Computed values

CaTeO3 in P2_1 by DFT-r2SCAN (remark: signs depend on the cell's orientation) -> piezoelectric modulus e14 0.00 C/m², piezoelectric modulus e16 -0.15 C/m², piezoelectric modulus e21 -0.06 C/m², piezoelectric modulus e22 0.15 C/m², piezoelectric modulus e23 0.09 C/m², piezoelectric modulus e25 0.05 C/m²
Nb3O7F in Cm by DFT-r2SCAN (remark: signs depend on the cell's orientation) -> piezoelectric modulus e11 0.02 C/m², piezoelectric modulus e12 -0.03 C/m², piezoelectric modulus e13 0.01 C/m², piezoelectric modulus e15 0.05 C/m², piezoelectric modulus e24 0.04 C/m², piezoelectric modulus e26 0.06 C/m²
Zr2Ni2InBi in I-42d by DFT-r2SCAN (remark: signs depend on the cell's orientation) -> piezoelectric modulus e14 0.24 C/m², piezoelectric modulus e36 0.24 C/m²
Cu2MgTiS4 in I-42m by DFT-r2SCAN (remark: signs depend on the cell's orientation) -> piezoelectric modulus e14 -0.07 C/m², piezoelectric modulus e36 -0.25 C/m²
Cr4SiSe8 in F-43m by r2SCAN and PBEsol+U (remark: signs depend on the cell's orientation) -> piezoelectric modulus e14 -0.13 C/m²
RhNbO4 in I4_1md by DFT-r2SCAN (remark: signs depend on the cell's orientation) -> piezoelectric modulus e15 -1.29 C/m², piezoelectric modulus e31 0.24 C/m², piezoelectric modulus e33 0.74 C/m²
BaCu2SiSeS3 in P1 by DFT-r2SCAN (remark: signs depend on the cell's orientation) -> piezoelectric modulus e31 0.36 C/m², piezoelectric modulus e32 -0.37 C/m², piezoelectric modulus e33 0.02 C/m², piezoelectric modulus e34 -0.03 C/m², piezoelectric modulus e35 0.05 C/m², piezoelectric modulus e36 0.21 C/m²
AgTaP2O6(P2O7) in P2_12_12_1 by DFT-r2SCAN (remark: signs depend on the cell's orientation) -> piezoelectric modulus e14 -0.10 C/m², piezoelectric modulus e25 -0.04 C/m², piezoelectric modulus e36 -0.13 C/m²
CaBi2RuO6 in C2 by r2SCAN and HSE06 (remark: signs depend on the cell's orientation) -> piezoelectric modulus e34 2.33 C/m², piezoelectric modulus e36 1.48 C/m²
LiSr3Be3(BO3)3F4 in R3m by DFT-r2SCAN (remark: signs depend on the cell's orientation) -> piezoelectric modulus e15 -0.16 C/m², piezoelectric modulus e22 0.60 C/m², piezoelectric modulus e31 -0.04 C/m², piezoelectric modulus e33 -0.26 C/m²
BaFe2Se3 in Pm by r2SCAN+rVV10 and PBEsol+U (remark: signs depend on the cell's orientation) -> piezoelectric modulus e31 -0.05 C/m², piezoelectric modulus e32 0.00 C/m², piezoelectric modulus e33 0.10 C/m², piezoelectric modulus e35 0.11 C/m²
hemimorphite (Zn4Si2O7(OH)2·H2O) by DFT-r2SCAN (remark: signs depend on the cell's orientation) -> piezoelectric modulus e15 0.00 C/m², piezoelectric modulus e24 0.01 C/m², piezoelectric modulus e31 0.06 C/m², piezoelectric modulus e32 0.12 C/m², piezoelectric modulus e33 -0.67 C/m²
ordered AgInSe0.5S1.5 in C2 by r2SCAN+rVV10 and r2SCAN (remark: signs depend on the cell's orientation) -> piezoelectric modulus e34 0.28 C/m², piezoelectric modulus e36 0.21 C/m²
NiV3O8 in C2 by r2SCAN+U and HSE06 (remark: signs depend on the cell's orientation) -> piezoelectric modulus e14 0.10 C/m², piezoelectric modulus e16 -0.01 C/m², piezoelectric modulus e21 -0.10 C/m², piezoelectric modulus e22 0.13 C/m², piezoelectric modulus e23 0.02 C/m², piezoelectric modulus e25 0.11 C/m²
AgCrTiS4 in Cm by r2SCAN and PBEsol+U (remark: signs depend on the cell's orientation) -> piezoelectric modulus e11 0.08 C/m², piezoelectric modulus e12 -0.23 C/m², piezoelectric modulus e13 0.25 C/m², piezoelectric modulus e15 -0.03 C/m², piezoelectric modulus e24 -1.38 C/m², piezoelectric modulus e26 1.21 C/m²
CoGaAlO4 in P41 by r2SCAN+U and HSE06 (remark: signs depend on the cell's orientation) -> piezoelectric modulus e14 0.03 C/m², piezoelectric modulus e15 -0.01 C/m², piezoelectric modulus e31 -0.03 C/m², piezoelectric modulus e33 0.00 C/m²
KCoAu3(CN)6 in P312 by r2SCAN and HSE06 (remark: signs depend on the cell's orientation) -> piezoelectric modulus e14 -0.04 C/m², piezoelectric modulus e22 0.06 C/m²
Ca4TbO(BO3)3 in Cm by DFT-r2SCAN (remark: signs depend on the cell's orientation) -> piezoelectric modulus e11 0.27 C/m², piezoelectric modulus e12 0.48 C/m², piezoelectric modulus e13 -0.19 C/m², piezoelectric modulus e15 0.25 C/m², piezoelectric modulus e24 0.28 C/m², piezoelectric modulus e26 0.65 C/m²
HgCdTe2 in P-4m2 by r2SCAN+rVV10 and r2SCAN (remark: signs depend on the cell's orientation) -> piezoelectric modulus e15 -0.08 C/m², piezoelectric modulus e31 -0.08 C/m²
CaMo2O7 in P2_1 by DFT-r2SCAN (remark: signs depend on the cell's orientation) -> piezoelectric modulus e34 0.08 C/m², piezoelectric modulus e36 0.02 C/m²
Ba2BiAlS5 in Cmc2_1 by r2SCAN+rVV10 and r2SCAN (remark: signs depend on the cell's orientation) -> piezoelectric modulus e15 0.34 C/m², piezoelectric modulus e24 -0.06 C/m², piezoelectric modulus e31 0.07 C/m², piezoelectric modulus e32 0.26 C/m², piezoelectric modulus e33 -0.04 C/m²
ordered Ba0.5Sr0.5CuSeF in P4mm by DFT-r2SCAN (remark: signs depend on the cell's orientation) -> piezoelectric modulus e15 -0.05 C/m², piezoelectric modulus e31 -0.16 C/m², piezoelectric modulus e33 -0.01 C/m²
Hf3Pd4Bi2Sb2 in I-42m by DFT-r2SCAN (remark: signs depend on the cell's orientation) -> piezoelectric modulus e14 0.06 C/m², piezoelectric modulus e36 0.13 C/m²
BaB4S7 in Pmn21 by DFT-r2SCAN (remark: signs depend on the cell's orientation) -> piezoelectric modulus e15 0.01 C/m², piezoelectric modulus e24 0.05 C/m², piezoelectric modulus e31 -0.12 C/m², piezoelectric modulus e32 -0.16 C/m², piezoelectric modulus e33 0.31 C/m²
CsNa3P4O12·4H2O in Imm2 by DFT-r2SCAN (remark: signs depend on the cell's orientation) -> piezoelectric modulus e15 -0.16 C/m², piezoelectric modulus e24 -0.09 C/m², piezoelectric modulus e31 -0.21 C/m², piezoelectric modulus e32 -0.02 C/m², piezoelectric modulus e33 -0.23 C/m²
Ca4Ru6O19 in I23 by r2SCAN and HSE06 (remark: signs depend on the cell's orientation) -> piezoelectric modulus e14 -0.55 C/m²
Gd4Al4O11 in Pm by r2SCAN and PBEsol (remark: signs depend on the cell's orientation) -> piezoelectric modulus e31 -0.17 C/m², piezoelectric modulus e32 0.00 C/m², piezoelectric modulus e33 0.02 C/m², piezoelectric modulus e35 -0.05 C/m²
Ca4AsPO in I4mm by DFT-r2SCAN (remark: signs depend on the cell's orientation) -> piezoelectric modulus e15 0.00 C/m², piezoelectric modulus e31 -0.05 C/m², piezoelectric modulus e33 0.98 C/m²
LaTaO4 in Cmc21 by DFT-r2SCAN (remark: signs depend on the cell's orientation) -> piezoelectric modulus e15 0.52 C/m², piezoelectric modulus e24 1.20 C/m², piezoelectric modulus e31 0.75 C/m², piezoelectric modulus e32 -0.23 C/m², piezoelectric modulus e33 -2.20 C/m²
SrLaMgRuO6 in Pc by r2SCAN and HSE06 (remark: signs depend on the cell's orientation) -> piezoelectric modulus e31 -0.12 C/m², piezoelectric modulus e32 0.20 C/m², piezoelectric modulus e33 0.03 C/m², piezoelectric modulus e35 -0.10 C/m²
IrTaO4 in I4_1md by DFT-r2SCAN (remark: signs depend on the cell's orientation) -> piezoelectric modulus e15 -0.50 C/m², piezoelectric modulus e31 -0.03 C/m², piezoelectric modulus e33 1.21 C/m²
Sr2MoO5 in P1 by DFT-r2SCAN (remark: signs depend on the cell's orientation) -> piezoelectric modulus e31 0.00 C/m², piezoelectric modulus e32 0.00 C/m², piezoelectric modulus e33 0.00 C/m², piezoelectric modulus e34 0.00 C/m², piezoelectric modulus e35 0.01 C/m², piezoelectric modulus e36 0.03 C/m²